Compound, Symmetry, Case, Method, Remark, Result
As_Si at the Pt2Si(001)/Si(001) interface, -, 1.69×10¹⁴ cm⁻², HSE06, the contact is strongly strained; an idealized interface; the same calculation in r2SCAN failed its lab check, "energy of the substitutional solute deep inside the Si region, relative to the primary interface site 0.30 eV; energy at the substitutional site in the third Si atomic layer relative to the main interface site 0.14 eV; E_rel (substitutional, Si atomic layer 2, main interface site = 0) 0.13 eV; ΔE vs. main interface site (Si site, atomic layer 1 of Si) 0.00 eV; energy difference ΔE (Si site in the bulk-like region of Pt2Si minus main interfacial site) 1.45 eV"
hexagonal PtV2N, P63/mmc, -, r2SCAN, -, "free-carrier plasma frequency 4.79 eV; Fermi-surface rms average of v_F 3.99 ×10⁵ m/s; product of electrical resistivity ρ and carrier mean free path λ 8.98 ×10⁻¹⁶ Ω m²; ω_p,min 4.11 eV; ħω_p (max) 5.10 eV; resistivity–mean free path product along the best axis 7.98 ×10⁻¹⁶ Ω m²"